formula; symmetry; theory; remark; Fermi-surface average of vF [10⁵ m/s]
tetragonal Ti2InSi; P4/mmm; DFT (PBEsol); doubtful; 3.365
Sn2AsTe; R-3m; BEEF-vdW; doubtful; 6.270